orthorhombic ZrAuLi$_{2}$ in Pmm2; optB88-vdW (remark: doubtful: it includes the strain energy of another functional's geometry); formation energy: -0.2 eV/atom
orthorhombic Rb$_{2}$CdO$_{2}$ in Pbcn, oxygen self-interstitial; r2SCAN; binding energy of one added O atom: 0.25 eV; volume that one added O atom takes up: 12.7 Å³; change of the cell's net moment with one O atom added: 0.00 μB
monoclinic Ca$_{2}$ZrSi$_{4}$O$_{12}$ in P2$_{1}$/m; r2SCAN; density: 3.09 g/cm³; energy above competing phases: 12 meV/atom; cohesive energy: 6.57 eV/atom
Y8ZnAs3Te4 in R-3m; r2SCAN+rVV10; resistivity times mean free path along worst axis: 46.5 ×10⁻¹⁶ Ω m²
zinc-blende HgSe; r2SCAN; density: 7.84 g/cm³; energy above competing phases: -151 meV/atom; states at Fermi level: 0.01 per eV per atom [expt.: density 8.2 g/cm³ (zincblende, 300 K)]
monoclinic Ta$_{2}$VMo$_{6}$ in C2/m; r2SCAN; reflectance (450 nm): 59 %; reflectance (550 nm): 59 %; reflectance (633 nm): 61 %; reflectance (650 nm): 61 %
hexagonal SrGaSbO (11$\bar{2}$0) in P6$_{3}$mc, terminated by SrGaSbO over SrGaSbO; r2SCAN; tensile surface stress averaged over directions: -0.3 N/m
orthorhombic Ba$_{2}$Sr$_{6}$MnTi$_{7}$O$_{24}$ in Cmm2; r2SCAN+U (remark: with a line 94% as strong at 50 cm⁻¹); frequency of the strongest infrared line: 44 cm⁻¹